First-principles data

Compound & Space group & Theory & Result \\
\hline
Y₂FeAl₃ & R3̄m & r2SCAN meta-GGA & magnetic polarization J 0.27 T \\
Fe4Pd5Au & P4/mmm & r2SCAN meta-GGA & magnetic polarization J 1.17 T; spin polarization at the Fermi level -63 % \\
HgMn₃O₇ & R3̄ & r2SCAN+U & magnetic polarization J 0.78 T \\
MnFeSb & Pnma & r2SCAN meta-GGA & magnetic polarization J 0.88 T; spin polarization at the Fermi level 27 % \\
SrCa₇Mn₇TiO₂₄ & R3m & r2SCAN+U & magnetic polarization J 0.083 T \\
TaNbMoMn & F4̄3m & r2SCAN meta-GGA & magnetic polarization J 0.12 T; spin polarization at the Fermi level -55 % \\
Rb₂PtNp₃O₁₂ & R3̄m & r2SCAN+U & magnetic polarization J 0.037 T \\
EuI2 & P21/c & r2SCAN+rVV10 & magnetic polarization J 0.68 T \\